First-principles data

SrGeF6 (space group R-3m) by PET-MAD-S 1.6+D3(BJ) (machine-learned potential) -> K$_0$ 69 GPa
cubic Laves phase Al$_2$La by BEEF-vdW -> K$_0$ 69 GPa [experimental value: bulk modulus = 69 GPa]
Sr3Pd4Ga2 (space group C2/m) by DFT (r2SCAN) -> K$_0$ 62 GPa
CSi4 (space group I41/amd) by DFT (r2SCAN) -> K$_0$ 122 GPa
IrYF$_7$ (space group P2$_1$/c) by DFT (r2SCAN) -> K$_0$ 55 GPa
palladinite (PdO) by DFT (r2SCAN) -> K$_0$ 181 GPa
HgZn5S6 (space group P3m1) by DFT-PBEsol -> K$_0$ 74 GPa
CuV$_{15}$C$_8$ (space group Cm) by DFT (r2SCAN) -> K$_0$ 224 GPa
FeS$_2$ (space group I-42d) by r2SCAN+rVV10 -> K$_0$ 24 GPa [experimental value: FeS2 (pyrite, Pa-3): bulk modulus = 143 GPa (from single-crystal elastic constants)]
InYS$_2$ (space group R-3m) by SOGGA -> K$_0$ 49 GPa
V$_2$P$_3$O$_{10}$ (space group P2$_1$/m) by r2SCAN+U -> K$_0$ 123 GPa
AlCuPtHf (space group F-43m) by DFT (r2SCAN) -> K$_0$ 176 GPa
Sc$_4$AsPS$_2$ (space group P2/m) by DFT (r2SCAN) -> K$_0$ 98 GPa
SbI$_2$Cl (space group Pnma) by r2SCAN+rVV10 -> K$_0$ 10 GPa
BiTh (space group Imma) by MACE-MPA-0 (machine-learned potential) -> K$_0$ 68 GPa
Zn$_3$AuPd$_2$ (space group P4/mmm) by DFT (r2SCAN) -> K$_0$ 150 GPa